Zr3Mg2N5 in No. 139
functional: r2SCAN+rVV10
net spin moment: 0.00 μB/atom

Pd2CuO4 in No. 227
functional: r2SCAN+U
net spin moment: 0.00 μB/atom

Co2Fe7(10-10) surface in No. 164, t_film = 6.9 Å
functional: DFT (PBEsol)
net spin moment: 2.41 μB/atom

GaZnCe in No. 194
functional: r2SCAN meta-GGA
net spin moment: 0.00 μB/atom

MoUBaO6 in No. 15
functional: r2SCAN+U
net spin moment: 0.00 μB/atom

ZnBa2O3 in No. 71
functional: r2SCAN+rVV10
net spin moment: 0.00 μB/atom

Fe3Ti2 in No. 139
functional: r2SCAN meta-GGA
net spin moment: 0.74 μB/atom

ZrMn6Ge6 in P6/mmm, spins 120° order
functional: HISS
net spin moment: 0.00 μB/atom

PdCoAs in No. 216, same cell size and shape as RuPdAs
functional: DFT (PBEsol)
net spin moment: 0.02 μB/atom

TiSbPoO6 in No. 149
functional: r2SCAN meta-GGA
net spin moment: 0.00 μB/atom

RhCoCr2 in No. 139
functional: r2SCAN meta-GGA
net spin moment: 0.00 μB/atom

NiTlAtO6 in No. 149
functional: r2SCAN+U
net spin moment: 0.22 μB/atom

GdOBr (gadolinium oxide bromide) in No. 129
functional: r2SCAN+rVV10
net spin moment: 0.00 μB/atom

CoZnMg2F8 in No. 2, shear strain of +3.38% between the [100] and [001] directions
functional: r2SCAN meta-GGA
net spin moment: 0.25 μB/atom

Pu2Na2O7 in No. 12
functional: r2SCAN meta-GGA
net spin moment: 0.36 μB/atom

Ba2LiBrO6 in No. 164
functional: r2SCAN meta-GGA
net spin moment: 0.00 μB/atom

Co5Ru4 in I4/mmm, on the lattice of Co5Pt4
functional: rSCAN
net spin moment: 1.38 μB/atom

Co4InSe8 in F-43m
functional: r2SCAN meta-GGA
net spin moment: 0.00 μB/atom

C12H12Cu3N8 in No. 2
functional: r2SCAN+rVV10
net spin moment: 0.03 μB/atom

Ta2FeCoNi4 in Cmmm
functional: r2SCAN+rVV10
net spin moment: 0.41 μB/atom

Fe4AsP in Imma
functional: PBEsol+SOC
remark: not the ground state
net spin moment: 0.94 μB/atom

Ni3Cu2Co2 in No. 160
functional: DFT (PBEsol)
net spin moment: 0.71 μB/atom

Nb5TcNi2B6 in Cm
functional: DFT (PBEsol)
net spin moment: 0.00 μB/atom

Sc2La2Si2O in No. 139
functional: r2SCAN meta-GGA
net spin moment: 0.24 μB/atom

CrAu8 in I4/mmm
functional: DFT-LDA
net spin moment: 0.48 μB/atom

NpCaF6 in No. 225
functional: r2SCAN meta-GGA
net spin moment: 0.38 μB/atom

IrCrO5 in No. 5
functional: r2SCAN meta-GGA
net spin moment: 0.00 μB/atom

Al2Ni3Co2 in No. 12
functional: r2SCAN meta-GGA
net spin moment: 0.58 μB/atom

RhSr2K3O6 in No. 12
functional: r2SCAN meta-GGA
net spin moment: 0.00 μB/atom

HfKH2Cl8 in No. 2
functional: r2SCAN+rVV10
net spin moment: 0.08 μB/atom

Th3BSe2 in C2/m
functional: r2SCAN+rVV10
net spin moment: 0.00 μB/atom

Fe2As (diiron arsenide) in No. 38
functional: r2SCAN meta-GGA
net spin moment: 0.00 μB/atom